| formula | symmetry | method | result |
|---|---|---|---|
| rhombohedral C2 Hf4 Te1 | #166 | r2SCAN meta-GGA | 5d orbital population per Hf atom (occupied states) 2.9; 2p orbital population per C atom (occupied states) 3.4; DOS-weighted average of E − EF over occupied C 2p states -3.78 eV; 5s orbital population per Te atom (occupied states) 1.6; DOS-weighted average of E − EF over occupied Te 5s states -12.77 eV; 5p orbital population per Te atom (occupied states) 4.4 |
| cubic Am1 O6 Os1 Ra2 | #225 | r2SCAN meta-GGA | 6d orbital population per Am atom (occupied states) 1.5; DOS-weighted average of E − EF over occupied Am 6d states -5.05 eV; 5f orbital population per Am atom (occupied states) 6.2; DOS-weighted average of E − EF over occupied Am 5f states -1.14 eV; 5d orbital population per Os atom (occupied states) 5.4; DOS-weighted average of E − EF over occupied Os 5d states -4.66 eV |